{"compound": "FeTiTe", "space_group": "F-43m", "method": "r²SCAN", "dominant Raman mode frequency [1/cm]": 268, "area % of the strongest Raman peak": 65, "Raman efficiency (strongest line) [×10⁻⁹ per cm per sr]": 6800, "Raman scattering efficiency integrated over the whole spectrum [×10⁻⁹ per cm per sr]": 10000, "average high-frequency dielectric constant ε∞": 19.22}
{"compound": "silver tantalum sulfide Ag3TaS4", "space_group": "P-43m", "method": "r²SCAN+rVV10 and r²SCAN", "dominant Raman mode frequency [1/cm]": 274, "area % of the strongest Raman peak": 45, "Raman efficiency (strongest line) [×10⁻⁹ per cm per sr]": 910, "Raman scattering efficiency integrated over the whole spectrum [×10⁻⁹ per cm per sr]": 2000, "average high-frequency dielectric constant ε∞": 4.56}
{"compound": "potassium lead oxide K2PbO3", "space_group": "Cmc2_1", "method": "r²SCAN", "dominant Raman mode frequency [1/cm]": 594, "area % of the strongest Raman peak": 32, "Raman efficiency (strongest line) [×10⁻⁹ per cm per sr]": 350, "Raman scattering efficiency integrated over the whole spectrum [×10⁻⁹ per cm per sr]": 1100, "average high-frequency dielectric constant ε∞": 3.43}
{"compound": "strontium nickel oxide SrNiO3", "space_group": "P6_3mc", "method": "r²SCAN+U and r²SCAN", "dominant Raman mode frequency [1/cm]": 666, "area % of the strongest Raman peak": 57, "Raman efficiency (strongest line) [×10⁻⁹ per cm per sr]": 2000, "Raman scattering efficiency integrated over the whole spectrum [×10⁻⁹ per cm per sr]": 3500, "average high-frequency dielectric constant ε∞": 5.57}
{"compound": "mercury beryllium telluride HgBeTe2", "space_group": "Cm", "method": "r²SCAN+rVV10 and r²SCAN", "dominant Raman mode frequency [1/cm]": 64, "area % of the strongest Raman peak": 22, "Raman efficiency (strongest line) [×10⁻⁹ per cm per sr]": 3200, "Raman scattering efficiency integrated over the whole spectrum [×10⁻⁹ per cm per sr]": 14000, "average high-frequency dielectric constant ε∞": 9.54}
{"compound": "Ga2SeTe3Zn", "space_group": "P1", "method": "r²SCAN+rVV10 and r²SCAN", "dominant Raman mode frequency [1/cm]": 118, "area % of the strongest Raman peak": 32, "Raman efficiency (strongest line) [×10⁻⁹ per cm per sr]": 5600, "Raman scattering efficiency integrated over the whole spectrum [×10⁻⁹ per cm per sr]": 17000, "average high-frequency dielectric constant ε∞": 8.59}
{"compound": "SrBi2Nb2O9", "space_group": "Cmc21", "method": "r²SCAN", "dominant Raman mode frequency [1/cm]": 209, "area % of the strongest Raman peak": 12, "Raman efficiency (strongest line) [×10⁻⁹ per cm per sr]": 490, "Raman scattering efficiency integrated over the whole spectrum [×10⁻⁹ per cm per sr]": 4000, "average high-frequency dielectric constant ε∞": 5.43}
{"compound": "zinc-blende BP", "space_group": "F-43m", "expt.": "electronic permittivity = 8.2 (zinc-blende)", "method": "r²SCAN", "dominant Raman mode frequency [1/cm]": 819, "area % of the strongest Raman peak": 100, "Raman efficiency (strongest line) [×10⁻⁹ per cm per sr]": 2700, "Raman scattering efficiency integrated over the whole spectrum [×10⁻⁹ per cm per sr]": 2700, "average high-frequency dielectric constant ε∞": 8.74}
{"compound": "B2F8Ge", "space_group": "C2", "method": "r²SCAN+rVV10 and r²SCAN", "dominant Raman mode frequency [1/cm]": 221, "area % of the strongest Raman peak": 13, "Raman efficiency (strongest line) [×10⁻⁹ per cm per sr]": 11, "Raman scattering efficiency integrated over the whole spectrum [×10⁻⁹ per cm per sr]": 86, "average high-frequency dielectric constant ε∞": 2.22}